First-principles data

Ga2Mg2S5, two-dimensional (2D) nanosheet, two monolayers in the same orientation, sulfur above gallium by r2SCAN+D3(BJ) => adhesion energy between the two layers 0.278 J m⁻²